Calculated properties

Task: estimate the DFT (r2SCAN) result for monoclinic SnPd₃O₈ (Pm, monoclinic).
Answer: unit-cell volume 292.1 Å³ and number of atoms in the cell 24

Task: estimate the DFT (r2SCAN) result for cubic Sc2O3 (Ia-3).
Answer: unit cell volume 951.2 Å³ and number of atoms in the cell 80

Q: What does DFT (r2SCAN) give for Pu2Ir3Ge (R-3m)?
A: The volume of the unit cell (hexagonal axes, Z = 3) is 323.1 Å³.

Q: What does MS0 give for orthorhombic Al₂CoTi (Cmmm, orthorhombic)?
A: The unit cell volume is 109.2 Å³ and the number of atoms in the cell is 8.

Q: What does DFT (PBEsol) give for Ta2SiC (P63/mmc)?
A: The unit cell volume (8 atoms) is 108.2 Å³ and the volume per atom is 13.52 Å³.

Task: estimate the DFT (r2SCAN) result for Sc2Ti2O7 (C2/m).
Answer: volume of the conventional unit cell 287.8 Å³ and number of atoms in the cell 22

Q: What does Stillinger-Weber (force field) give for orthorhombic Hg₃Se₂Te (Imm2, orthorhombic)?
A: The volume of the conventional unit cell (Z = 2) is 358.8 Å³.

Q: What does MACE-MPA-0 (machine-learned potential) give for monoclinic GeSiN₂O (Cc, monoclinic)?
A: The volume of the conventional unit cell is 264.5 Å³, the number of atoms in the cell is 20 and the volume per atom is 13.22 Å³.

Task: estimate the DFT (r2SCAN) result for orthorhombic Al₂AgCr (Pmma, orthorhombic).
Answer: unit cell volume 1240 Å³ and number of formula units Z 20

Task: estimate the PET-OMat-S (machine-learned potential) result for trigonal Zn₄Cd₂SeTe₅ (P3m1, trigonal).
Answer: unit cell volume (12 atoms) 368.8 Å³ and volume per atom 30.74 Å³

Task: estimate the MACE-MPA-0 (machine-learned potential) result for monoclinic Ag₆Au₂Fe (C2/m, monoclinic).
Answer: unit-cell volume 314.0 Å³ and number of formula units Z 2

Q: What does PBE+D3 give for monoclinic Ca₄SbB₃O₁₀ (Cm, monoclinic)?
A: The cell volume V is 469.6 Å³ and the number of atoms in the cell is 36.

Q: What does SCAN+rVV10 give for orthorhombic CdMgSSe (Pmc2₁, orthorhombic)?
A: The cell volume is 202.6 Å³, the number of formula units Z is 2 and the volume per atom is 25.32 Å³.

Task: estimate the SCAN result for tetragonal NbRuSr₂O₆ (I4₁22, tetragonal).
Answer: volume of the unit cell (80 atoms) 1003 Å³ and volume per atom 12.54 Å³

Q: What does SevenNet-l3i5 (machine-learned potential) give for alpha-cristobalite SiO2 (P41212)?
A: The unit cell volume (12 atoms) is 184.9 Å³.

Q: What does revPBE give for tetragonal GeSi₅N₈ (I-4, tetragonal)?
A: The unit-cell volume is 286.2 Å³ and the number of formula units Z is 2.

Task: estimate the DFT (PBE) result for cubic BiZrBaNaO₆ (F-43m, cubic).
Answer: unit cell volume 590.3 Å³, number of atoms in the cell 40 and volume per atom 14.76 Å³

Q: What does DFT (r2SCAN) give for orthorhombic CdSrO₂ (Pnma, orthorhombic)?
A: The cell volume (16 atoms) is 241.9 Å³.

Q: What does r2SCAN+U give for orthorhombic NiMgLiF₆ (Cmm2, orthorhombic)?
A: The unit cell volume (36 atoms) is 379.8 Å³.

Task: estimate the GFN1-xTB (tight binding) result for cubic SnSi₃Ge₄ (P-43m, cubic).
Answer: cell volume (8 atoms) 192.6 Å³ and volume per atom 24.07 Å³

Q: What does DFT (r2SCAN) give for Ti8ON4 (P-4m2)?
A: The cell volume V is 149.6 Å³ and the number of atoms in the cell is 13.

Q: What does DFT (r2SCAN) give for Fe2AlGe (P4/mmm)?
A: The volume of the unit cell is 45.49 Å³ and the number of atoms in the cell is 4.

Q: What does rev-vdW-DF2 give for monoclinic Sn₂SSe₂Te (Pm, monoclinic)?
A: The cell volume V is 161.6 Å³, the number of atoms in the cell is 6 and the volume per atom is 26.94 Å³.

Q: What does EAM (force field) give for hexagonal Al₆AuCo (P-6m2, hexagonal)?
A: The unit-cell volume (8 atoms) is 142.4 Å³ and the volume per atom is 17.80 Å³.

Task: estimate the DFT (PBE) result for hexagonal ZnK₆Te₄ (P6₃mc, hexagonal).
Answer: conventional cell volume 885.3 Å³ and number of atoms in the cell 22

Q: What does r2SCAN+rVV10 give for monoclinic CuSi₂P₃ (Cc, monoclinic)?
A: The unit-cell volume (24 atoms) is 425.0 Å³.

Task: estimate the GFN1-xTB (tight binding) result for orthorhombic Mo₃WS₈ (Pmm2, orthorhombic) (remark: doubtful: it relaxed to a cell whose proportions differ from the given one's by over 8%).
Answer: unit cell volume (12 atoms) 210.9 Å³

Task: estimate the DFT (r2SCAN) result for monoclinic NiLa₂O₅ (P2₁/c, monoclinic).
Answer: volume of the unit cell (Z = 4) 395.8 Å³

Q: What does r2SCAN+rVV10 give for NbRhCuIn (F-43m)?
A: The cell volume is 250.1 Å³ and the number of formula units Z is 4.

Q: What does DFT (r2SCAN) give for HfTi2As (Cmcm)?
A: The conventional cell volume is 280.8 Å³, the number of atoms in the cell is 16 and the volume per atom is 17.55 Å³.

Task: estimate the DFT (r2SCAN) result for orthorhombic NiZrSi₂ (Cmcm, orthorhombic).
Answer: unit cell volume 232.5 Å³, number of atoms in the cell 16 and volume per atom 14.53 Å³

Q: What does DFT (r2SCAN) give for rhombohedral WIn₂N₄ (R-3, rhombohedral)?
A: The unit-cell volume (hexagonal axes, Z = 18) is 2105 Å³ and the volume per atom is 16.71 Å³.